First-principles data

Ba3Sr2Al5Sn intermetallic (P-6m2, No. 187), 119Sn nuclear gamma resonance (NGR) spectrum; DFT-r2SCAN; Sn IS vs. CaSnO3 or SnO2 1.96 mm/s; electric quadrupole splitting at the tin nucleus -0.71 mm/s; principal EFG component Vzz at the Sn site 8.59 ×10²¹ V/m²; quadrupole asymmetry parameter for tin 0.00
NiSn2Te2F2 (P-4m2, No. 115), 119Sn nuclear gamma resonance (NGR) spectrum; DFT-r2SCAN; Sn IS vs. CaSnO3 or SnO2 3.99 mm/s; electric quadrupole splitting at the tin nucleus -0.57 mm/s; principal EFG component Vzz at the Sn site 6.66 ×10²¹ V/m²; quadrupole asymmetry parameter for tin 0.44
Rh6PtSn intermetallic (C2/m, No. 12), 119Sn nuclear gamma resonance (NGR) spectrum; DFT-r2SCAN; Sn IS vs. CaSnO3 or SnO2 1.25 mm/s; electric quadrupole splitting at the tin nucleus -0.13 mm/s; principal EFG component Vzz at the Sn site 1.46 ×10²¹ V/m²; quadrupole asymmetry parameter for tin 0.82
Ca2NiIrSn2 (Ibam), 119Sn Mössbauer spectrum; DFT-r2SCAN; Sn IS vs. CaSnO3 or SnO2 1.72 mm/s; electric quadrupole splitting at the tin nucleus 0.10 mm/s; principal EFG component Vzz at the Sn site -1.21 ×10²¹ V/m²; quadrupole asymmetry parameter for tin 0.25
strontium tin arsenide SrSnAs (P4/nmm, No. 129), 119Sn nuclear gamma resonance (NGR) spectrum; r²SCAN+rVV10; Sn IS vs. CaSnO3 or SnO2 2.38 mm/s; electric quadrupole splitting at the tin nucleus 1.50 mm/s; principal EFG component Vzz at the Sn site -18.1 ×10²¹ V/m²; quadrupole asymmetry parameter for tin 0.00
MnSnWO6 (P-31c), 119Sn Mössbauer spectrum; DFT-r2SCAN; Sn IS vs. CaSnO3 or SnO2 0.12 mm/s; electric quadrupole splitting at the tin nucleus -0.34 mm/s; principal EFG component Vzz at the Sn site 4.13 ×10²¹ V/m²; quadrupole asymmetry parameter for tin 0.00
tin sulfide SnS (Cmcm, No. 63), 119Sn nuclear gamma resonance (NGR) spectrum; r²SCAN+rVV10; Sn IS vs. CaSnO3 or SnO2 3.22 mm/s; electric quadrupole splitting at the tin nucleus 1.69 mm/s; principal EFG component Vzz at the Sn site -18.6 ×10²¹ V/m²; quadrupole asymmetry parameter for tin 0.77
NbPdSn intermetallic (P63/mmc, No. 194), 119Sn nuclear gamma resonance (NGR) spectrum; DFT-r2SCAN; Sn IS vs. CaSnO3 or SnO2 1.47 mm/s; electric quadrupole splitting at the tin nucleus -0.95 mm/s; principal EFG component Vzz at the Sn site 11.5 ×10²¹ V/m²; quadrupole asymmetry parameter for tin 0.00
indium tin selenide In2Sn2Se5 (C2/m, No. 12), 119Sn nuclear gamma resonance (NGR) spectrum; r²SCAN+rVV10; Sn IS vs. CaSnO3 or SnO2 3.67 mm/s; electric quadrupole splitting at the tin nucleus -0.09 mm/s; principal EFG component Vzz at the Sn site 1.12 ×10²¹ V/m²; quadrupole asymmetry parameter for tin 0.34
CaIr4In2Sn4 intermetallic (I-42m, No. 121), 119Sn nuclear gamma resonance (NGR) spectrum; DFT-r2SCAN; Sn IS vs. CaSnO3 or SnO2 1.78 mm/s; electric quadrupole splitting at the tin nucleus 2.37 mm/s; principal EFG component Vzz at the Sn site -28.6 ×10²¹ V/m²; quadrupole asymmetry parameter for tin 0.01
Mg2AlSn intermetallic (P21/m, No. 11), 119Sn nuclear gamma resonance (NGR) spectrum; DFT-r2SCAN; Sn IS vs. CaSnO3 or SnO2 2.01 mm/s; electric quadrupole splitting at the tin nucleus -0.49 mm/s; principal EFG component Vzz at the Sn site 5.28 ×10²¹ V/m²; quadrupole asymmetry parameter for tin 0.85
Y2Pd4SnGe3 (P-4m2), 119Sn Mössbauer spectrum; DFT-r2SCAN; Sn IS vs. CaSnO3 or SnO2 1.74 mm/s; electric quadrupole splitting at the tin nucleus 1.10 mm/s; principal EFG component Vzz at the Sn site -13.3 ×10²¹ V/m²; quadrupole asymmetry parameter for tin 0.00
Pt9In2Sn intermetallic (P4/mmm, No. 123), 119Sn nuclear gamma resonance (NGR) spectrum; DFT-r2SCAN; Sn IS vs. CaSnO3 or SnO2 1.46 mm/s; electric quadrupole splitting at the tin nucleus -0.01 mm/s
Y6Mg5Sn intermetallic (Cmmm, No. 65), 119Sn nuclear gamma resonance (NGR) spectrum; DFT-r2SCAN; Sn IS vs. CaSnO3 or SnO2 1.81 mm/s; electric quadrupole splitting at the tin nucleus -0.01 mm/s; principal EFG component Vzz at the Sn site 0.085 ×10²¹ V/m²; quadrupole asymmetry parameter for tin 0.38
Ca3AgGa3Sn2 intermetallic (P-62m, No. 189), 119Sn nuclear gamma resonance (NGR) spectrum; DFT-r2SCAN; Sn IS vs. CaSnO3 or SnO2 2.03 mm/s; electric quadrupole splitting at the tin nucleus 1.99 mm/s; principal EFG component Vzz at the Sn site -24.0 ×10²¹ V/m²; quadrupole asymmetry parameter for tin 0.00
iron scandium tin oxide Fe2ScSnO6 (P1, No. 1), 119Sn nuclear gamma resonance (NGR) spectrum; DFT-r2SCAN; Sn IS vs. CaSnO3 or SnO2 0.21 mm/s; electric quadrupole splitting at the tin nucleus -0.30 mm/s; principal EFG component Vzz at the Sn site 3.56 ×10²¹ V/m²; quadrupole asymmetry parameter for tin 0.35
Cu2HgSnS4 (Pmn21), 119Sn Mössbauer spectrum; DFT-r2SCAN; Sn IS vs. CaSnO3 or SnO2 1.64 mm/s; electric quadrupole splitting at the tin nucleus -0.10 mm/s; principal EFG component Vzz at the Sn site 1.09 ×10²¹ V/m²; quadrupole asymmetry parameter for tin 0.86
BeCrSnF6 (P1), 119Sn Mössbauer spectrum; r²SCAN+rVV10; Sn IS vs. CaSnO3 or SnO2 3.79 mm/s; electric quadrupole splitting at the tin nucleus 1.69 mm/s; principal EFG component Vzz at the Sn site -20.0 ×10²¹ V/m²; quadrupole asymmetry parameter for tin 0.36
Ca8CuSn2 intermetallic (C2/m, No. 12), 119Sn nuclear gamma resonance (NGR) spectrum; DFT-r2SCAN; Sn IS vs. CaSnO3 or SnO2 1.83 mm/s; electric quadrupole splitting at the tin nucleus -0.53 mm/s; principal EFG component Vzz at the Sn site 5.67 ×10²¹ V/m²; quadrupole asymmetry parameter for tin 0.91
Ca4Ga3Sn intermetallic (Pmm2, No. 25), 119Sn nuclear gamma resonance (NGR) spectrum; DFT-r2SCAN; Sn IS vs. CaSnO3 or SnO2 1.87 mm/s; electric quadrupole splitting at the tin nucleus 0.62 mm/s; principal EFG component Vzz at the Sn site -7.15 ×10²¹ V/m²; quadrupole asymmetry parameter for tin 0.48
Sr2Ir2In3Sn (Cm), 119Sn Mössbauer spectrum; DFT-r2SCAN; Sn IS vs. CaSnO3 or SnO2 1.79 mm/s; electric quadrupole splitting at the tin nucleus -1.09 mm/s; principal EFG component Vzz at the Sn site 13.0 ×10²¹ V/m²; quadrupole asymmetry parameter for tin 0.24
Sc3Ni8Sn (P3m1), 119Sn Mössbauer spectrum; DFT-r2SCAN; Sn IS vs. CaSnO3 or SnO2 1.54 mm/s; electric quadrupole splitting at the tin nucleus 0.14 mm/s; principal EFG component Vzz at the Sn site -1.73 ×10²¹ V/m²; quadrupole asymmetry parameter for tin 0.00
Zr4SnC2Bi (P-6m2, No. 187), 119Sn nuclear gamma resonance (NGR) spectrum; DFT-r2SCAN; Sn IS vs. CaSnO3 or SnO2 2.09 mm/s; electric quadrupole splitting at the tin nucleus 2.58 mm/s; principal EFG component Vzz at the Sn site -31.2 ×10²¹ V/m²; quadrupole asymmetry parameter for tin 0.00
PdPt9Sn2 (P4/mmm), 119Sn Mössbauer spectrum; DFT-r2SCAN; Sn IS vs. CaSnO3 or SnO2 1.26 mm/s; electric quadrupole splitting at the tin nucleus 0.08 mm/s; principal EFG component Vzz at the Sn site -0.93 ×10²¹ V/m²; quadrupole asymmetry parameter for tin 0.00
indium tin antimonide InSnSb (P63mc, No. 186), 119Sn nuclear gamma resonance (NGR) spectrum; r²SCAN+rVV10; Sn IS vs. CaSnO3 or SnO2 2.62 mm/s; electric quadrupole splitting at the tin nucleus 0.09 mm/s; principal EFG component Vzz at the Sn site -1.04 ×10²¹ V/m²; quadrupole asymmetry parameter for tin 0.00
tantalum tin silicide Ta5Sn2Si (I4/mcm, No. 140), 119Sn nuclear gamma resonance (NGR) spectrum; DFT-r2SCAN; Sn IS vs. CaSnO3 or SnO2 1.45 mm/s; electric quadrupole splitting at the tin nucleus -1.16 mm/s; principal EFG component Vzz at the Sn site 13.7 ×10²¹ V/m²; quadrupole asymmetry parameter for tin 0.34
LaPd2AlSn (P4/nmm), 119Sn Mössbauer spectrum; DFT-r2SCAN; Sn IS vs. CaSnO3 or SnO2 1.87 mm/s; electric quadrupole splitting at the tin nucleus 1.24 mm/s; principal EFG component Vzz at the Sn site -15.0 ×10²¹ V/m²; quadrupole asymmetry parameter for tin 0.00
MgNiSn intermetallic (P4/nmm, No. 129), 119Sn nuclear gamma resonance (NGR) spectrum; DFT-r2SCAN; Sn IS vs. CaSnO3 or SnO2 1.80 mm/s; electric quadrupole splitting at the tin nucleus 0.22 mm/s; principal EFG component Vzz at the Sn site -2.66 ×10²¹ V/m²; quadrupole asymmetry parameter for tin 0.00
barium gallium tin sulfide Ba2GaSnS5 (Cmc21, No. 36), 119Sn nuclear gamma resonance (NGR) spectrum; r²SCAN+rVV10; Sn IS vs. CaSnO3 or SnO2 2.56 mm/s; electric quadrupole splitting at the tin nucleus 0.60 mm/s; principal EFG component Vzz at the Sn site -6.98 ×10²¹ V/m²; quadrupole asymmetry parameter for tin 0.43
barium palladium tin antimonide Ba2Pd6SnSb (C2/m, No. 12), 119Sn nuclear gamma resonance (NGR) spectrum; DFT-r2SCAN; Sn IS vs. CaSnO3 or SnO2 1.67 mm/s; electric quadrupole splitting at the tin nucleus 1.68 mm/s; principal EFG component Vzz at the Sn site -19.3 ×10²¹ V/m²; quadrupole asymmetry parameter for tin 0.53
Pd4Au3Sn intermetallic (I4/mmm, No. 139), 119Sn nuclear gamma resonance (NGR) spectrum; DFT-r2SCAN; Sn IS vs. CaSnO3 or SnO2 1.59 mm/s; electric quadrupole splitting at the tin nucleus 0.57 mm/s; principal EFG component Vzz at the Sn site -6.85 ×10²¹ V/m²; quadrupole asymmetry parameter for tin 0.00
LaMgFeSnO6 (Pc), 119Sn Mössbauer spectrum; DFT-r2SCAN; Sn IS vs. CaSnO3 or SnO2 0.20 mm/s; electric quadrupole splitting at the tin nucleus -0.23 mm/s; principal EFG component Vzz at the Sn site 2.75 ×10²¹ V/m²; quadrupole asymmetry parameter for tin 0.42